With r2SCAN+U+rVV10, we obtain for Cu(NO3)2·6H2O (P-1) a total spin moment per formula unit of 0.00 μB. With r²SCAN, we obtain for ScH3 (R-3c) a total spin moment per formula unit of 0.00 μB. With r²SCAN, we obtain for Th3P4-type Nd3Te4 (remark: 4f moments left out) a total spin moment per formula unit of 0.00 μB. With r²SCAN, we obtain for NaMoO3 (Pnma) a total spin moment per formula unit of 0.00 μB. Calculations on bixbyite-type Fe2O3 with r²SCAN yield a total spin moment per formula unit of 0.00 μB. With r²SCAN, we obtain for Li5Sn2 (R-3m) a total spin moment per formula unit of 0.00 μB. Calculations on Ni4IrPt3 (C2/m) with r²SCAN yield a total spin moment per formula unit of 5.46 μB. With r²SCAN, we obtain for BaNiTeO6 (P312) a total spin moment per formula unit of 0.00 μB. With GGA-PBEsol, we obtain for rutile NiF2 (P42/mnm) a total spin moment per formula unit of 0.00 μB. With r2SCAN+rVV10, we obtain for Ti6Os2Zn (Fmmm) a total spin moment per formula unit of 0.00 μB. Calculations on Zr6Re2Os (Cmcm) with r²SCAN yield a total spin moment per formula unit of 0.00 μB. Calculations on LiCuSnO4 (C2/m) with r²SCAN yield a total spin moment per formula unit of 0.00 μB. Calculations on SiC53 (F-43m) with HSE yield a total spin moment per formula unit of 0.00 μB. Calculations on ZrBi2 (Pnnm) with r2SCAN+rVV10 yield a total spin moment per formula unit of 0.00 μB. With r²SCAN, we obtain for Mn22GaB6 (F-43m) a total spin moment per formula unit of 0.44 μB. Calculations on CoAg (P3m1) with revTPSS (remark: another spin order may be lower) yield a total spin moment per formula unit of 1.71 μB. With r²SCAN, we obtain for Mn3Co3Ga2 (Pmmm) (remark: the magnetic order is undecided) a total spin moment per formula unit of 15.4 μB. Calculations on Ni2Cl3Br (C2/m) with r²SCAN (remark: another spin order may be lower) yield a total spin moment per formula unit of 4.00 μB. Calculations on Fe7Pb (I4/mmm) with LDA (remark: another spin order may be lower) yield a total spin moment per formula unit of 16.14 μB. Calculations on Ba2Mn3As2O2 (I-4m2) with r²SCAN (remark: another spin order may be lower) yield a total spin moment per formula unit of 4.77 μB. Calculations on YMnS3 (Pnma) with r²SCAN yield a total spin moment per formula unit of 0.00 μB. With PBEsol+SOC, we obtain for MnNi2Ga (P4/mmm) a total spin moment per formula unit of 4.26 μB. Calculations on Zr2Ti2N3 (C2/m) with r²SCAN yield a total spin moment per formula unit of 0.00 μB. Calculations on K7Au3O2 (I4/mmm) with r²SCAN yield a total spin moment per formula unit of 0.00 μB.